Computed values

## KAg2PS4 (I-42m)
r²SCAN+rVV10 results
magnetic moment: 0.00 μB per formula unit

## Hf5Fe4Al (P4/mmm)
DFT-r2SCAN results
remark: another spin order may be lower
total magnetic moment per formula unit: 1.72 Bohr magnetons

## spinel CoCr2O4
DFT-PBEsol results
magnetic moment per formula unit: 8.82 μB

## MgBe2Te3 (No. 9)
r²SCAN+rVV10 results
magnetic moment: 0.00 μB per formula unit

## AgCrVO5 (No. 31)
PBE+U results
remark: another spin order may be lower
magnetic moment: 2.0 μB per formula unit

## RePtB (No. 166)
DFT-r2SCAN results
magnetic moment: 0.00 μB/formula unit

## Li2FeF4 (No. 87)
r²SCAN+U results
net magnetic moment: 0.00 μB/formula unit

## BaSi2O5 (No. 64)
DFT-r2SCAN results
total magnetic moment: 0.00 μB per formula unit

## AgB3O5 (No. 19)
DFT-HSE06 results
total magnetic moment: 0.00 μB/formula unit

## Tb2Mo2C3 (No. 12)
DFT-r2SCAN results
remark: 4f moments left out
net moment per formula unit: 0.00 μB

## γ′-Ni3Al (No. 221)
vdW-DF2 results
net magnetic moment: 0.68 μB per formula unit

## CoNiAl2 (P4/mmm)
DFT-PBE results
net magnetic moment: 0.54 μB per formula unit